r²SCAN+U run on Sr3Hf2VO9 (C2/m) finished: second-order elastic constant C11 = 314 GPa, second-order elastic constant C12 = 95.3 GPa, second-order elastic constant C13 = 115 GPa, second-order elastic constant C22 = 302 GPa, second-order elastic constant C23 = 106 GPa, second-order elastic constant C33 = 299 GPa
r²SCAN run on NiIr3 (Imm2) finished: real part of the dielectric constant at a wavelength of 633 nm = -11, Im(ε) at 633 nm = 38
r²SCAN run on CrTaF6 (P4/mmm), P4/mmm order with 33% unlike pairs finished: DOS near EF (about ±0.4 eV) = 0.362 states/eV per atom, spin polarisation in the vicinity of the Fermi level = -21.68 %, largest on-site spin moment = 3.330 μB
r²SCAN+rVV10 run on SrCaSb (I4/mmm), at 300 K finished: 50% quantile of the κL-weighted phonon frequency distribution = 62 cm⁻¹, 90% quantile of the κL-weighted phonon frequency distribution = 161 cm⁻¹
HSE06 run on BaRhTaO6 (P312) finished: computed band-gap energy = 1.36 eV
r²SCAN run on Ru2MoGa (P4/mmm) finished: mean Bader basin volume V_Bader of Ru = 15.9 Å³, mean Bader basin volume V_Bader of Mo = 13.3 Å³, mean Bader basin volume V_Bader of Ga = 10.9 Å³
r²SCAN+rVV10 run on Cmcm LaRh(010) on P-421m BaS3(100) (remark: this method failed a lab check: work of separation) finished: interface separation energy = 3.31 J/m2
r²SCAN run on Y3CoNi3 (C2/m) finished: Y 4d electron count per atom (filled states) = 2.1, barycentre of the filled part of the Y 4d band referenced to the Fermi energy = -2.12 eV, Co 3d electron count per atom (filled states) = 7.8, barycentre of the filled part of the Co 3d band referenced to the Fermi energy = -2.22 eV, Ni 3d electron count per atom (filled states) = 8.9, barycentre of the filled part of the Ni 3d band referenced to the Fermi energy = -1.96 eV